First-principles data

r2SCAN + SOC predicts that electrons in Be₂GeSiN₄ (I4̄, No. 82) has a highest power factor over relaxation time (300 K) of 6.7 ×10¹⁰ W/(m K² s), a highest power factor over relaxation time (600 K) of 22 ×10¹⁰ W/(m K² s) and a highest power factor over relaxation time (900 K) of 41 ×10¹⁰ W/(m K² s).
r2SCAN + SOC predicts that holes in SrLaAsTe (R3m, No. 160) (remark: The undoped crystal's own electrons and holes change the coefficient by 10 μV/K or more up to 10¹⁸ per cm³ at 900 K, and the second set's often at heavier doping and lower temperature too. Those values hang on the gap, and on giving electrons and holes the same relaxation time. r2SCAN usually makes a gap too narrow. HSE06 gives these bands a gap of 1.12 eV) has a highest power factor over relaxation time (300 K) of 4.9 ×10¹⁰ W/(m K² s), a highest power factor over relaxation time (600 K) of 18 ×10¹⁰ W/(m K² s) and a highest power factor over relaxation time (900 K) of 34 ×10¹⁰ W/(m K² s).
HSE06 + SOC gives holes in Ag₂HgSiTeS₃ (Cm, No. 8) a highest power factor over relaxation time (300 K) of 10 ×10¹⁰ W/(m K² s), a highest power factor over relaxation time (600 K) of 26 ×10¹⁰ W/(m K² s) and a highest power factor over relaxation time (900 K) of 38 ×10¹⁰ W/(m K² s).
HSE06 + SOC predicts that electrons in CsKNa₂Li₁₂Si₄O₁₆ (I4/m, No. 87) has a highest power factor over relaxation time (300 K) of 3.0 ×10¹⁰ W/(m K² s), a highest power factor over relaxation time (600 K) of 8.3 ×10¹⁰ W/(m K² s) and a highest power factor over relaxation time (900 K) of 15 ×10¹⁰ W/(m K² s).
r2SCAN + SOC predicts that electrons in lithium monophosphide (P2₁/c, No. 14) (remark: The undoped crystal's own electrons and holes change the coefficient by 10 μV/K or more up to 10¹⁸ per cm³ at 900 K, and the second set's often at heavier doping and lower temperature too. Those values hang on the gap, and on giving electrons and holes the same relaxation time. r2SCAN usually makes a gap too narrow. HSE06 gives these bands a gap of 1.49 eV) has a highest power factor over relaxation time (600 K) of 21 ×10¹⁰ W/(m K² s).
HSE06 + SOC gives electrons in SeS (C2) a highest power factor over relaxation time (300 K) of 14 ×10¹⁰ W/(m K² s), a highest power factor over relaxation time (600 K) of 36 ×10¹⁰ W/(m K² s) and a highest power factor over relaxation time (900 K) of 58 ×10¹⁰ W/(m K² s).
r2SCAN + SOC gives electrons in ZnGaPS (R3m, No. 160) a highest power factor over relaxation time (300 K) of 11 ×10¹⁰ W/(m K² s), a highest power factor over relaxation time (600 K) of 42 ×10¹⁰ W/(m K² s) and a highest power factor over relaxation time (900 K) of 90 ×10¹⁰ W/(m K² s).
r2SCAN + SOC gives holes in cesium tetrafluoroberyllate (Pnma, No. 62) (remark: The holes are so heavy that they may hop rather than move in bands, which the calculation assumes) a highest power factor over relaxation time (300 K) of 5.7 ×10¹⁰ W/(m K² s), a highest power factor over relaxation time (600 K) of 4.6 ×10¹⁰ W/(m K² s) and a highest power factor over relaxation time (900 K) of 3.8 ×10¹⁰ W/(m K² s).
HSE06 + SOC predicts that electrons in TiCoAs (Pnma, No. 62) has a highest power factor over relaxation time (300 K) of 4.4 ×10¹⁰ W/(m K² s), a highest power factor over relaxation time (600 K) of 8.9 ×10¹⁰ W/(m K² s) and a highest power factor over relaxation time (900 K) of 8.9 ×10¹⁰ W/(m K² s).
r2SCAN + SOC gives electrons in rock salt yttrium phosphide (Fm3̄m, No. 225) (remark: The undoped crystal's own electrons and holes change the coefficient by 10 μV/K or more up to 10²⁰ per cm³ at 300 K, up to 10²⁰ at 600 K and up to 10²⁰ at 900 K, and the second set's often at heavier doping and lower temperature too. Those values hang on the overlap, and on giving electrons and holes the same relaxation time. r2SCAN can close a real gap. HSE06 gives these bands no gap) a highest power factor over relaxation time (300 K) of 3.2 ×10¹⁰ W/(m K² s), a highest power factor over relaxation time (600 K) of 12 ×10¹⁰ W/(m K² s) and a highest power factor over relaxation time (900 K) of 23 ×10¹⁰ W/(m K² s).
HSE06 + SOC gives holes in Ba3SiO5 (I4/mcm) a highest power factor over relaxation time (300 K) of 41 ×10¹⁰ W/(m K² s), a highest power factor over relaxation time (600 K) of 75 ×10¹⁰ W/(m K² s) and a highest power factor over relaxation time (900 K) of 94 ×10¹⁰ W/(m K² s).
r2SCAN + SOC gives electrons in Cu2InGaTe2Se2 (C2) (remark: The undoped crystal's own electrons and holes change the coefficient by 10 μV/K or more up to 10¹⁸ per cm³ at 600 K and up to 10¹⁹ at 900 K, and the second set's often at heavier doping and lower temperature too. Those values hang on the gap, and on giving electrons and holes the same relaxation time. r2SCAN usually makes a gap too narrow. HSE06 gives these bands a gap of 0.84 eV) a highest power factor over relaxation time (300 K) of 2.6 ×10¹⁰ W/(m K² s), a highest power factor over relaxation time (600 K) of 9.1 ×10¹⁰ W/(m K² s) and a highest power factor over relaxation time (900 K) of 19 ×10¹⁰ W/(m K² s).
r2SCAN + SOC gives holes in Ag3InAl2Se6 (I-4) (remark: The undoped crystal's own electrons and holes change the coefficient by 10 μV/K or more up to 10¹⁸ per cm³ at 900 K, and the second set's often at heavier doping and lower temperature too. Those values hang on the gap, and on giving electrons and holes the same relaxation time. r2SCAN usually makes a gap too narrow. HSE06 gives these bands a gap of 1.75 eV) a highest power factor over relaxation time (300 K) of 8.8 ×10¹⁰ W/(m K² s), a highest power factor over relaxation time (600 K) of 18 ×10¹⁰ W/(m K² s) and a highest power factor over relaxation time (900 K) of 22 ×10¹⁰ W/(m K² s).
r2SCAN + SOC gives holes in titanium pyroarsenate (C2/c, No. 15) a highest power factor over relaxation time (300 K) of 8.4 ×10¹⁰ W/(m K² s), a highest power factor over relaxation time (600 K) of 13 ×10¹⁰ W/(m K² s) and a highest power factor over relaxation time (900 K) of 14 ×10¹⁰ W/(m K² s).
HSE06 + SOC predicts that electrons in Sc₂SeS₂ (Immm, No. 71) has a highest power factor over relaxation time (300 K) of 17 ×10¹⁰ W/(m K² s), a highest power factor over relaxation time (600 K) of 47 ×10¹⁰ W/(m K² s) and a highest power factor over relaxation time (900 K) of 77 ×10¹⁰ W/(m K² s).
r2SCAN + SOC predicts that electrons in K₃BAs₂ (C2/c, No. 15) has a highest power factor over relaxation time (300 K) of 14 ×10¹⁰ W/(m K² s), a highest power factor over relaxation time (600 K) of 34 ×10¹⁰ W/(m K² s) and a highest power factor over relaxation time (900 K) of 45 ×10¹⁰ W/(m K² s).
r2SCAN + SOC predicts that electrons in Y₃BiO₇ (P1̄, No. 2) has a highest power factor over relaxation time (300 K) of 3.4 ×10¹⁰ W/(m K² s), a highest power factor over relaxation time (600 K) of 8.1 ×10¹⁰ W/(m K² s) and a highest power factor over relaxation time (900 K) of 11 ×10¹⁰ W/(m K² s).
HSE06 + SOC gives electrons in ZnSe2O5 (Pbcn) a highest power factor over relaxation time (300 K) of 5.7 ×10¹⁰ W/(m K² s), a highest power factor over relaxation time (600 K) of 12 ×10¹⁰ W/(m K² s) and a highest power factor over relaxation time (900 K) of 17 ×10¹⁰ W/(m K² s).
r2SCAN + SOC gives electrons in AgCuAl2Te4 (I-4) a highest power factor over relaxation time (with a coefficient of at least 100 microvolt per K, 300 K) of 1.7 ×10¹⁰ W/(m K² s) and a highest power factor over relaxation time (with a coefficient of at least 100 microvolt per K, 600 K) of 47 ×10¹⁰ W/(m K² s).
HSE06 + SOC predicts that holes in Y6NiBr10 (P-1) has a highest power factor over relaxation time (300 K) of 7.7 ×10¹⁰ W/(m K² s), a highest power factor over relaxation time (600 K) of 12 ×10¹⁰ W/(m K² s) and a highest power factor over relaxation time (900 K) of 13 ×10¹⁰ W/(m K² s).
r2SCAN + SOC gives electrons in Tm2O2(CN2) (P-3m1) a highest power factor over relaxation time (with a coefficient of at least 100 microvolt per K, 600 K) of 11 ×10¹⁰ W/(m K² s) and a highest power factor over relaxation time (with a coefficient of at least 100 microvolt per K, 900 K) of 24 ×10¹⁰ W/(m K² s).
HSE06 + SOC gives holes in InSbTe₃ (P2₁/m, No. 11) a highest power factor over relaxation time (300 K) of 8.3 ×10¹⁰ W/(m K² s), a highest power factor over relaxation time (600 K) of 18 ×10¹⁰ W/(m K² s) and a highest power factor over relaxation time (900 K) of 23 ×10¹⁰ W/(m K² s).
r2SCAN + SOC predicts that electrons in PtTiO₄ (I4₁md, No. 109) (remark: The undoped crystal's own electrons and holes change the coefficient by 10 μV/K or more up to 10¹⁸ per cm³ at 900 K, and the second set's often at heavier doping and lower temperature too. Those values hang on the gap, and on giving electrons and holes the same relaxation time. r2SCAN usually makes a gap too narrow. HSE06 gives these bands a gap of 2.34 eV) has a highest power factor over relaxation time (300 K) of 8.0 ×10¹⁰ W/(m K² s), a highest power factor over relaxation time (600 K) of 19 ×10¹⁰ W/(m K² s) and a highest power factor over relaxation time (900 K) of 32 ×10¹⁰ W/(m K² s).
r2SCAN + SOC predicts that holes in La₂Ti₂SiO₉ (C2/m, No. 12) has a highest power factor over relaxation time (300 K) of 8.0 ×10¹⁰ W/(m K² s), a highest power factor over relaxation time (600 K) of 12 ×10¹⁰ W/(m K² s) and a highest power factor over relaxation time (900 K) of 13 ×10¹⁰ W/(m K² s).